First-principles data

crystal & symmetry & case & functional & remark & result \\
\hline
NbVO4 & C2/m & (001) surface, ending in 2 O over V & r2SCAN+U & - & moment within spheres of topmost atoms (V) 1.47 μB \\
Ba4RhO6 & R-3c & (02-21) surface, ending in half a plane of Ba2Rh over O & r²SCAN & - & moment within spheres of topmost atoms (Rh) 0.01 μB \\
monoclinic V₃Mg₂O₈ & C2/m, #12 & (100) slab, top layer Mg, then 2 O & r2SCAN+U & - & moment within spheres of topmost atoms (V) 0.76 μB \\
tetragonal TbCrO₄ (terbium chromate(V)) & I4₁/amd, #141 & (110) slab, top layer 2 O, then TbCr, pattern: 1 of 2 that end so & r²SCAN & 4f moments left out & moment within spheres of topmost atoms (Cr) 0.39 μB \\
V5As3 & I4/mcm & (100) surface, ending in V over As & r²SCAN & - & moment within spheres of topmost atoms (V) 1.78 μB \\
monoclinic AgRuS₂O₈ & C2/m, #12 & (101̄) slab, top layer O, then 3 O & r²SCAN & - & moment within spheres of topmost atoms (Ru) 0.59 μB \\
rhombohedral Fe₂Gd₅B₆ & R3̄m, #166 & (0001) slab, top layer a half layer of Gd, then 2 Gd & r²SCAN & - & moment within spheres of topmost atoms (Gd) 7.42 μB \\
rhombohedral PtNiF₂ & R3̄m, #166 & (011̄11) slab, top layer a half layer of Pt, then F & r2SCAN+rVV10 & - & moment within spheres of topmost atoms (Pt) 0.37 μB; moment within spheres of topmost atoms (Ni) 1.65 μB \\
rhombohedral Ni₃Co & R3̄m, #166 & (101̄1) slab, top layer a half layer of Ni, then Ni and Co & r²SCAN & - & moment within spheres of topmost atoms (Ni) 0.89 μB; moment within spheres of topmost atoms (Co) 2.04 μB \\
tetragonal ULiN₂ & I4₁/amd, #141 & (103) slab, top layer Li, then a half layer of N and N & r²SCAN & - & moment within spheres of topmost atoms (U) 0.91 μB \\
orthorhombic PdNiBaO₄ & Imma, #74 & (110) slab, top layer a half layer of Ba, then 2 O & r2SCAN+U & - & moment within spheres of topmost atoms (Ni) 1.61 μB \\
rock-salt manganese(II) telluride & - & (100) slab, top layer MnTe, then MnTe & r2SCAN+rVV10 & - & moment within spheres of topmost atoms (Mn) 4.36 μB \\
trigonal IrAlBiO₆ & P3̄1c, #163 & (101̄2) slab, top layer 2 O, then 2 O and AlIr & r²SCAN & - & moment within spheres of topmost atoms (Ir) 0.21 μB \\
Cr2GeS4 & Fd-3m & (110) surface, ending in half a plane of Cr over S & r²SCAN & - & moment within spheres of topmost atoms (Cr) 3.21 μB \\
Gd2NiO4 & I4/mmm & (110) surface, ending in half a plane of O over Gd2NiO2 & r2SCAN+U & - & moment within spheres of topmost atoms (Gd) 6.82 μB; moment within spheres of topmost atoms (Ni) 1.57 μB \\
tetragonal Cr₂As & P4/nmm, #129 & (001) slab, top layer Cr, then As & r²SCAN & - & moment within spheres of topmost atoms (Cr) 3.63 μB \\
layered perovskite Sr2MoO4 & I4/mmm & (001) surface, ending in O over Sr & r²SCAN & - & moment within spheres of topmost atoms (Mo) 0.85 μB \\
monoclinic Ti₅MgO₁₀ & P2₁/m, #11 & (001) slab, top layer 2 O, then O & r²SCAN & - & moment within spheres of topmost atoms (Ti) 0.59 μB \\
hexagonal InSc₂ & P6₃/mmc, #194 & (0001) slab, top layer a half layer of Sc, then ScIn & r²SCAN & - & moment within spheres of topmost atoms (Sc) 0.59 μB \\
orthorhombic PdTi martensite & - & (100) slab, top layer PdTi, then PdTi & r²SCAN & - & moment within spheres of topmost atoms (Ti) 1.01 μB \\
GdIr2 & Fd-3m & (111) surface, ending in half a plane of Ir over Gd & r²SCAN & - & moment within spheres of topmost atoms (Gd) 7.11 μB \\
hexagonal TiCr₂AlC₂ (chromium titanium aluminum carbide) & P6₃/mmc, #194 & (101̄2) slab, top layer Cr, then a half layer of Al₂C₂, Cr, C and 2 Ti & r²SCAN & - & moment within spheres of topmost atoms (Cr) 2.25 μB \\
tetragonal CuFeSb & P4/nmm, #129 & (100) slab, top layer a half layer of CuFeSb, then CuFeSb & r²SCAN & - & moment within spheres of topmost atoms (Fe) 2.93 μB \\
Cs2NaCoF6 & C2/m & (11-1) surface, ending in Cs over F & r2SCAN+U & - & moment within spheres of topmost atoms (Co) 3.12 μB \\
orthorhombic RuTiO₄ & Cmmm, #65 & (100) slab, top layer O, then TiRuO₂ & r²SCAN & - & moment within spheres of topmost atoms (Ru) 0.84 μB \\
tetragonal ReMgSr₂O₆ & I4/m, #87 & (100) slab, top layer O, then O & r²SCAN & - & moment within spheres of topmost atoms (Re) 0.26 μB \\
triclinic Fe₂Rb₄S₅ & P1̄, #2 & (011̄) slab, top layer Rb, then 2 Rb & r2SCAN+rVV10 & - & moment within spheres of topmost atoms (Fe) 3.39 μB \\
Ni2Pt & C2/m & (001) surface, ending in half a plane of Ni over Ni and Pt & r²SCAN & - & moment within spheres of topmost atoms (Ni) 1.00 μB; moment within spheres of topmost atoms (Pt) 0.32 μB \\
monoclinic WCu₂O₅ & C2/m, #12 & (101̄) slab, top layer O, then O & r²SCAN & - & moment within spheres of topmost atoms (Cu) 0.62 μB \\
CoC4N2H4Cl2 & Cmmm & (021) surface, ending in 2 H over C2Cl & r2SCAN+rVV10 & - & moment within spheres of topmost atoms (Co) 2.51 μB \\
monoclinic MoLaO₄ & C2/c, #15 & (110) slab, top layer La, then O & r2SCAN+U & - & moment within spheres of topmost atoms (Mo) 0.45 μB \\
Fe5B6 & Cmmm & (001) surface, ending in half a plane of Fe2B4 over Fe3B2 & r²SCAN & - & moment within spheres of topmost atoms (Fe) 2.38 μB \\